r2SCAN meta-GGA run on Na2Cd(SO4)2·2H2O (P21/c) finished: conduction-band effective mass = 0.58 m_e
r2SCAN meta-GGA run on orthorhombic Au2 Y1 (Cmcm, no. 63) finished: R at λ = 450 nm = 43 %, R at λ = 550 nm = 62 %, R at λ = 633 nm = 70 %, R at λ = 650 nm = 71 %